Simulation summary

[r²SCAN+rVV10] ClHfInS₃ (space group Pmma, no. 51): crystallographic density D_x = 5.04 g/cm³, decomposition energy (negative if stable) = 87 meV atom⁻¹, atomisation energy per atom = 4.68 eV per atom
[PBE] elemental manganese (space group Im-3m, no. 229), pressurized to 9 GPa: calculated E_gap = 0.00 eV; vs measured: Mn (phase not stated) at ambient pressure: band gap 0 eV (a metal, no gap)